DFT results

With a photovoltaic cell's simulation (drift-diffusion, with HSE06's gap and AMSET on r2SCAN's bands), we obtain for Al1 Cd1 S1 Sb1 (space group No. 29) (light: sun, lifetime: 1, gap: HSE06, bands: semilocal) a cell efficiency in sunlight of 16.3 %, an open-circuit voltage in sunlight of 1.13 V, a short-circuit current per watt in sunlight of 174 mA/W and a fill factor in sunlight of 83 %.

Calculations on a freestanding sheet of Hg6 S3 Se2 Te1 (biaxial strain ε∥ = +2.4%) with PBEsol (remark: doubtful) yield an electron affinity of 5.00 eV.